First-principles data

Compound	Symmetry	Theory	Result
trigonal ytterbium aluminum antimonide (YbAl<sub>2</sub>Sb<sub>2</sub>)	P-3m1	DFT-PBEsol	unit cell volume (Z = 1) 124.3 Å³
tetragonal CaYNiGa<sub>2</sub>Si	I-4m2	DFT (r2SCAN)	volume of the conventional unit cell (Z = 4) 473.5 Å³
Ag3GeS4	Pmn21	DFT (r2SCAN)	cell volume 357.0 Å³; number of formula units Z 2
tetragonal lithium strontium copper oxide (LiSr<sub>2</sub>CuO<sub>4</sub>)	P4/mmm	MACE-MPA-0 (machine-learned potential)	volume of the conventional unit cell (Z = 1) 109.4 Å³
trigonal scandium gold germanide (Sc<sub>2</sub>AuGe<sub>3</sub>)	P3m1	PET-MAD-S 1.6 (machine-learned potential)	conventional cell volume (6 atoms) 110.9 Å³; volume per atom 18.48 Å³
trigonal Ru-Rh-Ag compound Ru<sub>2</sub>RhAg	P3m1	DFT-PBE	unit cell volume 59.22 Å³; number of atoms in the cell 4; volume per atom 14.81 Å³
orthorhombic Ir-Ni-Cu-Al compound Ir<sub>2</sub>NiCuAl<sub>4</sub>	Amm2	r²SCAN+rVV10	unit-cell volume (Z = 2) 205.9 Å³
NiP3	Im-3	DFT (r2SCAN)	volume of the unit cell (32 atoms) 473.6 Å³
trigonal AlGaNAs	P3m1	PET-OMat-S (machine-learned potential)	unit cell volume (8 atoms) 134.2 Å³
SrHfF6	R-3m	DFT-PBEsol	conventional cell volume (hexagonal axes, Z = 3) 336.6 Å³
hexagonal titanium beryllium boride (TiBeB<sub>4</sub>)	P6/mmm	DFT (r2SCAN)	conventional cell volume 47.82 Å³; number of formula units Z 1
trigonal HfZrSiN<sub>3</sub>	P3m1	DFT-PBE	unit cell volume 63.68 Å³; number of atoms in the cell 6; volume per atom 10.61 Å³
Y5IrTe4	I4/mmm	r²SCAN+rVV10	unit cell volume 559.0 Å³; number of atoms in the cell 20
anti-La2O3-type Mg<sub>3</sub>N<sub>2</sub>	-	hybrid DFT (HSE06)	unit cell volume 56.91 Å³; number of atoms in the cell 5
orthorhombic AsPO<sub>4</sub>	Pnma	r²SCAN+rVV10	cell volume V (Z = 4) 297.4 Å³
Zn6S5Te	P3m1	Stillinger-Weber (force field)	unit-cell volume 257.9 Å³; number of formula units Z 1; volume per atom 21.49 Å³